According to r²SCAN, tetragonal ScAu₄ in I4/m has a cell volume of 177.1 Å³, a number of formula units Z of 2 and a volume per atom of 17.71 Å³.
At the r²SCAN level, Pb4ZnSnHg2Te8 in C2/m shows a cell volume of 1004 Å³ and a number of formula units Z of 2.
According to r²SCAN, Sb3O(PO4)3 in P21/m has a cell volume (Z = 2) of 593.2 Å³.
At the GGA-PBE level, rhombohedral In₄P₂AsN in R3m shows a cell volume (hexagonal axes) of 587.4 Å³, a number of formula units Z of 3 and a volume per atom of 24.47 Å³.
According to PBE+U, Na8Mn5O10 in Cm has a cell volume of 659.2 Å³ and a number of formula units Z of 2.
At the GAM level, monoclinic Cu₂MgSnS₂Se₂ in C2 shows a cell volume (Z = 2) of 382.4 Å³.
According to SOGGA, orthorhombic Ir₂AuZn₃ in Cmmm has a cell volume of 165.2 Å³ and a number of atoms in the cell of 12.
According to GGA-PBEsol, AgCuNiSn in Pmn21 has a cell volume (Z = 2) of 118.5 Å³.
At the rSCAN level, trigonal magnesium antimonide (Mg₃Sb₂) in P3̄m1 shows a cell volume of 131.0 Å³ and a number of atoms in the cell of 5.
According to HSEsol, monoclinic CdAlSiN₃ in Cc has a cell volume (Z = 4) of 266.4 Å³.
At the GGA-PBEsol level, tetragonal ZrAuGa₂ in P4/mmm shows a cell volume (4 atoms) of 68.33 Å³.
According to PET-MAD-S 1.6 (machine-learned potential), tetragonal Ba₄HF₃Cl₄ in I4̄2m has a cell volume (24 atoms) of 562.5 Å³.
At the WC level, orthorhombic NbAu in Cmme shows a cell volume of 139.0 Å³ and a number of formula units Z of 4.
At the r²SCAN level, monoclinic W₃NbO₈ in P2/m shows a cell volume of 134.3 Å³, a number of formula units Z of 1 and a volume per atom of 11.19 Å³.
According to GGA-PBEsol, monoclinic Hf₂CuAl₃ in Cm has a cell volume of 199.6 Å³ and a number of atoms in the cell of 12.
At the GGA-PBEsol level, orthorhombic Mg₂Pt₃Zn₃ in Amm2 shows a cell volume of 242.5 Å³ and a number of formula units Z of 2.